Calculated properties

We ran r2SCAN meta-GGA on Mo2BeO7 (No. 5) and found that its cell volume V is 227.8 Å³ and its number of atoms in the cell is 20.
When AcV3O9 (C2221) is calculated with r2SCAN meta-GGA, the conventional cell volume is 890.8 Å³ and the number of formula units Z is 4.
When Li2NaP (No. 160) is calculated with DFT-LDA, the cell volume (hexagonal axes) is 220.7 Å³, the number of formula units Z is 3 and the volume per atom is 18.39 Å³.
We ran DFT (PBEsol) on SnIn2Cu2Sb (No. 115) and found that its cell volume (6 atoms) is 127.9 Å³ and its volume per atom is 21.31 Å³.
We ran BEEF-vdW on Ni5U (No. 216) and found that its cell volume V is 315.3 Å³ and its number of formula units Z is 4.
When CoSc4 (No. 87) is calculated with MACE-MPA-0 (machine-learned potential), the volume of the unit cell is 209.1 Å³, the number of atoms in the cell is 10 and the volume per atom is 20.91 Å³.
When Cs2SeBr6 (Fm-3m) is calculated with r2SCAN+rVV10, the volume of the unit cell is 1218 Å³ and the number of formula units Z is 4.
When GaAl2BSb4 (Pm) is calculated with DFT-LDA, the unit-cell volume is 201.7 Å³ and the number of atoms in the cell is 8.
When PdLa3Ge3 (No. 44) is calculated with r2SCAN meta-GGA, the cell volume V (Z = 2) is 358.1 Å³.
When orthorhombic BaCl2 is calculated with DFT (PBEsol), the unit cell volume (12 atoms) is 341.6 Å³.
When kesterite ZnCu2SiS4 is calculated with PET-OMAD-S (machine-learned potential), the unit cell volume is 280.9 Å³ and the number of formula units Z is 2.
We ran r2SCAN+rVV10 on Ca3C3Cl2 (No. 63) and found that its cell volume V is 584.0 Å³ and its number of atoms in the cell is 32.
We ran r2SCAN meta-GGA on GaAl2CuLa (No. 42) and found that its cell volume V (Z = 4) is 385.7 Å³.
When SnInSrBr5 (No. 14) is calculated with r2SCAN+rVV10, the conventional cell volume is 990.1 Å³ and the number of atoms in the cell is 32.
We ran PBE+U on ZnEu2SiP (No. 36) and found that its conventional cell volume is 509.2 Å³ and its number of atoms in the cell is 20.
When SrPtBi2 (Cmmm) is calculated with HISS, the unit cell volume (Z = 2) is 235.3 Å³ and the volume per atom is 29.42 Å³.
We ran vdW-DF-C09 on BaS3 (No. 113) and found that its volume of the unit cell (Z = 2) is 191.6 Å³.
We ran r2SCAN meta-GGA on Nb2Co2Zn (Immm) and found that its unit-cell volume is 140.4 Å³ and its number of formula units Z is 2.
We ran PET-OMat-S (machine-learned potential) on In3AgHf4 (No. 139) and found that its unit cell volume (16 atoms) is 337.6 Å³ and its volume per atom is 21.10 Å³.
When GeAsTe3 (P21/m) is calculated with r2SCAN+rVV10, the volume of the conventional unit cell (10 atoms) is 286.5 Å³ and the volume per atom is 28.65 Å³.
We ran HSE06 hybrid DFT on Al8As3Sb5 (No. 160) and found that its volume of the conventional unit cell (hexagonal axes) is 1289 Å³ and its number of formula units Z is 3.
We ran PET-MAD-S 1.6+D3(BJ) (machine-learned potential) on TiHf3O8 (No. 121) and found that its unit cell volume (24 atoms) is 259.2 Å³.
When KLi2Bi (Pmmn) is calculated with r2SCAN meta-GGA, the unit cell volume is 233.0 Å³ and the number of atoms in the cell is 8.
When ZrAuAgK2Te4 (No. 21) is calculated with revTPSS, the volume of the conventional unit cell (18 atoms) is 594.1 Å³.